Computed values

Task: estimate the DFT (r2SCAN) result for Cu4AuZn4 [I4/mmm].
Answer: average volume per atom 13.1 Å^3/atom

Q: What does r²SCAN+rVV10 give for VSbS3 [Pnma]?
A: The average volume per atom is 20.6 Å^3/atom.